compound, symmetry, case, functional, remark, result
Zn2SiO4, I-42d, "interstitial Si, in the growth that favours it most", r2SCAN with HSE06 band edges, further charges may be stable, formation energy with Fermi level at valence band top (charge +2) -0.79 eV; formation energy with Fermi level at valence band top (charge +1) 3.47 eV; formation energy with Fermi level at valence band top (charge 0) 7.25 eV
Sr4SbAsO, I4mm, "As on Sb's site, in the growth that favours it most", r2SCAN+rVV10 with HSE06 band edges, -, formation energy with Fermi level at valence band top (charge 0) 0.05 eV
Sr₈PtSi₂O₁₄, C2, "strontium on the platinum site (SrPt), at the allowed chemical potentials that minimize its formation energy", r2SCAN with HSE06 band edges, further charges may be stable, formation energy with Fermi level at valence band top (charge 0) 4.62 eV; formation energy with Fermi level at valence band top (charge -1) 5.09 eV; formation energy with Fermi level at valence band top (charge -2) 6.57 eV
Cd3BeSe4, P-43m, "Li on Cd's site, in the growth that favours it most", r2SCAN+rVV10 with HSE06 band edges, further charges may be stable, formation energy with Fermi level at valence band top (charge 0) 0.88 eV; formation energy with Fermi level at valence band top (charge -1) 1.20 eV
thortveitite-type scandium disilicate, -, "native scandium interstitial (Scᵢ), at the allowed chemical potentials that minimize its formation energy", r2SCAN with HSE06 band edges, further charges may be stable, formation energy with Fermi level at valence band top (charge +3) -8.21 eV; formation energy with Fermi level at valence band top (charge +2) -4.70 eV; formation energy with Fermi level at valence band top (charge +1) -0.06 eV
Zn₃WN₄, Pmn2₁, "nitrogen on the zinc site (NZn), Wyckoff site 4b, x = 0.25, y = 0.33, z = 0.5, at equilibrium with the host's decomposition phases", r2SCAN with HSE06 band edges, -, formation energy with Fermi level at valence band top (charge -3) 13.52 eV
SrCaSe₂, P4/nmm, "calcium on the strontium site (CaSr), at the allowed chemical potentials that minimize its formation energy", r2SCAN+rVV10 with HSE06 band edges, -, formation energy with Fermi level at valence band top (charge 0) -0.02 eV
GeSb₂Se₄, R3̄m, "missing antimony atom (VSb), at the allowed chemical potentials that minimize its formation energy", r2SCAN+rVV10 with HSE06 band edges, "Its formation energy is below zero at every Fermi level, so either the crystal takes up this defect in bulk, or a competing phase that would limit it isn't listed", formation energy with Fermi level at valence band top (charge 0) -0.31 eV; formation energy with Fermi level at valence band top (charge -1) -0.31 eV; formation energy with Fermi level at valence band top (charge -2) -0.31 eV; formation energy with Fermi level at valence band top (charge -3) -0.30 eV
Na₈GeAs₄, Fd3̄m, "native germanium interstitial (Geᵢ), at the allowed chemical potentials that minimize its formation energy", r2SCAN with HSE06 band edges, -, formation energy with Fermi level at valence band top (charge +4) 0.63 eV; formation energy with Fermi level at valence band top (charge +3) 0.02 eV; formation energy with Fermi level at valence band top (charge +2) -0.06 eV; formation energy with Fermi level at valence band top (charge +1) 0.56 eV; formation energy with Fermi level at valence band top (charge 0) 1.19 eV; formation energy with Fermi level at valence band top (charge -1) 2.52 eV
loellingite iron diarsenide, -, "germanium on the arsenic site (GeAs), at the allowed chemical potentials that minimize its formation energy", r2SCAN with HSE06 band edges, -, formation energy with Fermi level at valence band top (charge -1) 1.32 eV
Cd2BeO3, Cmc21, "O vacancy, site 4a at 0 0.41 0.16, in the growth that favours it most", r2SCAN with HSE06 band edges, further charges may be stable, formation energy with Fermi level at valence band top (charge +2) -2.68 eV; formation energy with Fermi level at valence band top (charge +1) -0.89 eV; formation energy with Fermi level at valence band top (charge 0) 1.04 eV
CuInSiS₄, I4̄, "interstitial hydrogen (Hᵢ), at the allowed chemical potentials that minimize its formation energy", r2SCAN with HSE06 band edges, -, formation energy with Fermi level at valence band top (charge +1) 0.13 eV; formation energy with Fermi level at valence band top (charge -1) 3.90 eV